First-principles data

We ran HISS on rutile molybdenum dioxide and found that its magnetic moment per formula unit is 2.00 μB.